Simulation summary

We ran r2SCAN+rVV10 on amorphous Ba39Al33Si18B10 oxynitride with 34% N (remark: a learned potential made the glass) and found that its phonon entropy at 300 K is 2.44 k_B per atom and its zero-point energy is 80.6 meV atom⁻¹. When Hf3Ni7Si4 (C2/m) is calculated with r²SCAN, the energy above the hull (EAH) is 53 meV atom⁻¹, the cohesion energy is 5.77 eV per atom, the density of states at the Fermi energy is 0.62 per eV per atom, the band-structure Sommerfeld coefficient γ_band is 20.3 mJ/(mol K²), the mass per unit volume is 9.64 g/cm3 and the DFT+SOC formation energy is -0.750 eV per atom. When amorphous Ta64Ca16Fe11Au9 is calculated with r²SCAN (remark: a learned potential made the glass; the alloy has partly unmixed), the phonon entropy at 300 K is 4.96 k_B per atom and the zero-point energy is 23.4 meV atom⁻¹. We ran r²SCAN on BaRu4Sb12 (Im-3) and found that its S_vib at 50 K is 71 J/(mol K), its S_vib at 100 K is 233 J/(mol K), its S_vib at 200 K is 478 J/(mol K), its S_vib at 298 K is 636 J/(mol K), its S_vib at 600 K is 926 J/(mol K) and its S_vib at 1000 K is 1142 J/(mol K). When SrNi2SnSb (P4/nmm) is calculated with r²SCAN, the energy above the hull (EAH) is 46 meV atom⁻¹, the cohesion energy is 3.91 eV per atom, the density of states at the Fermi energy is 0.53 per eV per atom, the band-structure Sommerfeld coefficient γ_band is 6.20 mJ/(mol K²), the mass per unit volume is 7.23 g/cm3 and the DFT+SOC formation energy is -0.530 eV per atom. When CrPt6Au (P4/mmm) is calculated with r²SCAN, the energy above the hull (EAH) is 23 meV atom⁻¹, the cohesion energy is 5.28 eV per atom, the density of states at the Fermi energy is 1.01 per eV per atom, the band-structure Sommerfeld coefficient γ_band is 19.12 mJ/(mol K²), the mass per unit volume is 19.26 g/cm3 and the DFT+SOC formation energy is -0.151 eV per atom. We ran PBEsol+DMFT on Hf3ZrV4C6N2 (Pm) and found that its Sommerfeld parameter γ is 14.69 mJ/(mol K²). When IrPt5Zn6 (P2/m) is calculated with r²SCAN, the energy above the hull (EAH) is 15 meV atom⁻¹, the cohesion energy is 4.25 eV per atom, the density of states at the Fermi energy is 0.25 per eV per atom, the band-structure Sommerfeld coefficient γ_band is 7.1 mJ/(mol K²), the mass per unit volume is 15.37 g/cm3 and the DFT+SOC formation energy is -0.522 eV per atom. When TaMo4 (I4/mmm) is calculated with r²SCAN, the energy above the hull (EAH) is 0.0 meV atom⁻¹, the cohesion energy is 6.21 eV per atom, the density of states at the Fermi energy is 0.37 per eV per atom, the band-structure Sommerfeld coefficient γ_band is 4.40 mJ/(mol K²), the mass per unit volume is 11.67 g/cm3 and the DFT+SOC formation energy is -0.118 eV per atom. We ran r²SCAN on ScIn3S6 (R3) and found that its heat capacity at 50 K and constant volume is 62 J/(mol K), its heat capacity at 100 K and constant volume is 139 J/(mol K), its heat capacity at 200 K and constant volume is 208 J/(mol K), its heat capacity at 298 K and constant volume is 229 J/(mol K), its heat capacity at 600 K and constant volume is 244 J/(mol K) and its heat capacity at 1000 K and constant volume is 247 J/(mol K). When BaB2S4 (P2_1/c) is calculated with r²SCAN, the heat capacity at 50 K and constant volume is 30.8 J/(mol K), the heat capacity at 100 K and constant volume is 65.1 J/(mol K), the heat capacity at 200 K and constant volume is 109.9 J/(mol K), the heat capacity at 298 K and constant volume is 135.1 J/(mol K), the heat capacity at 600 K and constant volume is 161.7 J/(mol K) and the heat capacity at 1000 K and constant volume is 170.1 J/(mol K). When lanthanum nickel borocarbide (LaNi2B2C) (I4/mmm) is calculated with r²SCAN, the energy above the hull (EAH) is 3 meV atom⁻¹, the cohesion energy is 6.01 eV per atom, the density of states at the Fermi energy is 0.36 per eV per atom, the band-structure Sommerfeld coefficient γ_band is 5.04 mJ/(mol K²) and the mass per unit volume is 6.90 g/cm3. We ran PBEsol+DMFT on Ca2NiPt3 (R-3m) and found that its Sommerfeld parameter γ is 15.636 mJ/(mol K²). When Hf2PdZn2 (P4/mbm) is calculated with r²SCAN, the energy above the hull (EAH) is 62 meV atom⁻¹, the cohesion energy is 4.34 eV per atom, the density of states at the Fermi energy is 0.58 per eV per atom, the band-structure Sommerfeld coefficient γ_band is 6.80 mJ/(mol K²), the mass per unit volume is 11.51 g/cm3 and the DFT+SOC formation energy is -0.389 eV per atom. Experiment gives NaBF4 (Cmcm) a heat capacity of 120.3 J/(mol K) (298 K). When ferruccite (sodium tetrafluoroborate) (NaBF4) (Cmcm) is calculated with r²SCAN, the heat capacity at 50 K and constant volume is 31.8 J/(mol K), the heat capacity at 100 K and constant volume is 60.0 J/(mol K), the heat capacity at 200 K and constant volume is 89.4 J/(mol K), the heat capacity at 298 K and constant volume is 106.8 J/(mol K), the heat capacity at 600 K and constant volume is 132.6 J/(mol K) and the heat capacity at 1000 K and constant volume is 142.8 J/(mol K). We ran r²SCAN on Hf2CuAs (P2_1/m) and found that its energy above the hull (EAH) is 9 meV atom⁻¹, its cohesion energy is 5.57 eV per atom, its density of states at the Fermi energy is 0.52 per eV per atom, its band-structure Sommerfeld coefficient γ_band is 4.88 mJ/(mol K²), its mass per unit volume is 11.84 g/cm3 and its DFT+SOC formation energy is -0.700 eV per atom. When the (001) FeZn2 surface (I4_1/amd) (d_slab = 5.4 Å) is calculated with PBEsol+DMFT, the Sommerfeld parameter γ is 80.73 mJ/(mol K²). When Zr5O2N (C2/c) is calculated with r2SCAN, harmonic, the ratio of the frequencies just above and just below the lowest phonon gap in r2SCAN (1 for a gapless spectrum) is 1.24, the zero-point energy (ZPE) calculated with r2SCAN is 49.6 meV atom⁻¹ and the r2SCAN vibrational entropy at 298 K is 186.4 J/(mol K). We ran r²SCAN on LaGaGe2 (P-3m1) and found that its energy above the hull (EAH) is 64 meV atom⁻¹, its cohesion energy is 4.21 eV per atom, its density of states at the Fermi energy is 0.53 per eV per atom, its band-structure Sommerfeld coefficient γ_band is 4.96 mJ/(mol K²) and its mass per unit volume is 6.33 g/cm3. When RhZn3 (Pmmn) is calculated with r²SCAN, the energy above the hull (EAH) is 26 meV atom⁻¹, the cohesion energy is 2.82 eV per atom, the density of states at the Fermi energy is 0.36 per eV per atom, the band-structure Sommerfeld coefficient γ_band is 3.40 mJ/(mol K²) and the mass per unit volume is 9.21 g/cm3. When Ba2PtAg (Amm2) is calculated with r²SCAN, the energy above the hull (EAH) is 39 meV atom⁻¹, the cohesion energy is 3.72 eV per atom, the density of states at the Fermi energy is 0.59 per eV per atom, the band-structure Sommerfeld coefficient γ_band is 5.56 mJ/(mol K²), the mass per unit volume is 7.41 g/cm3 and the DFT+SOC formation energy is -0.531 eV per atom. We ran PBEsol+DMFT on Au3VTe4 (P-42m) and found that its Sommerfeld parameter γ is 7.056 mJ/(mol K²). We ran r²SCAN on ZrCo2Ni4 (I4/mmm) and found that its energy above the hull (EAH) is 79 meV atom⁻¹, its cohesion energy is 5.01 eV per atom, its density of states at the Fermi energy is 0.87 per eV per atom, its band-structure Sommerfeld coefficient γ_band is 14.35 mJ/(mol K²) and its mass per unit volume is 8.69 g/cm3. When Ca3Cu4Zn2 (C2/m) is calculated with r²SCAN, the energy above the hull (EAH) is 43 meV atom⁻¹, the cohesion energy is 2.90 eV per atom, the density of states at the Fermi energy is 0.48 per eV per atom, the band-structure Sommerfeld coefficient γ_band is 10.08 mJ/(mol K²) and the mass per unit volume is 4.75 g/cm3. When Sc4AgZn2Ga (R-3m) is calculated with r²SCAN, the energy above the hull (EAH) is 17 meV atom⁻¹, the cohesion energy is 3.54 eV per atom, the density of states at the Fermi energy is 0.67 per eV per atom, the band-structure Sommerfeld coefficient γ_band is 12.56 mJ/(mol K²) and the mass per unit volume is 5.36 g/cm3. We ran r²SCAN on NiPdPtAu (P4mm) and found that its energy above the hull (EAH) is 70 meV atom⁻¹, its cohesion energy is 4.52 eV per atom, its density of states at the Fermi energy is 0.67 per eV per atom, its band-structure Sommerfeld coefficient γ_band is 6.32 mJ/(mol K²), its mass per unit volume is 15.77 g/cm3 and its DFT+SOC formation energy is -0.049 eV per atom. When ordered Sr0.5Ca0.5ZnF4 (I-4) is calculated with r²SCAN, the S_vib at 50 K is 15.6 J/(mol K), the S_vib at 100 K is 49.2 J/(mol K), the S_vib at 200 K is 114.0 J/(mol K), the S_vib at 298 K is 162.6 J/(mol K), the S_vib at 600 K is 259.8 J/(mol K) and the S_vib at 1000 K is 334.8 J/(mol K). When V7Rh (I4/mmm) is calculated with PBEsol+DMFT, the Sommerfeld parameter γ is 20.520 mJ/(mol K²). We ran PBEsol+DMFT on NbPdSi (Pnma) (-1% uniaxial strain along [100]) and found that its Sommerfeld parameter γ is 4.452 mJ/(mol K²). We ran r²SCAN on silver aluminum sulfide (AgAlS2) (R-3m) and found that its heat capacity at 50 K and constant volume is 24.0 J/(mol K), its heat capacity at 100 K and constant volume is 46.8 J/(mol K), its heat capacity at 200 K and constant volume is 76.4 J/(mol K), its heat capacity at 298 K and constant volume is 87.6 J/(mol K), its heat capacity at 600 K and constant volume is 96.4 J/(mol K) and its heat capacity at 1000 K and constant volume is 98.4 J/(mol K). We ran r²SCAN on Sr2MgPtO6 (Fm-3m) and found that its energy above the hull (EAH) is 1 meV atom⁻¹, its cohesion energy is 4.91 eV per atom, its density of states at the Fermi energy is 0.32 per eV per atom, its band-structure Sommerfeld coefficient γ_band is 7.6 mJ/(mol K²), its mass per unit volume is 6.63 g/cm3 and its DFT+SOC formation energy is -2.126 eV per atom. When ZrFe10B3 (Fm-3m) is calculated with r²SCAN, the energy above the hull (EAH) is 154 meV atom⁻¹, the cohesion energy is 5.19 eV per atom, the density of states at the Fermi energy is 0.66 per eV per atom, the band-structure Sommerfeld coefficient γ_band is 22.0 mJ/(mol K²) and the mass per unit volume is 7.19 g/cm3.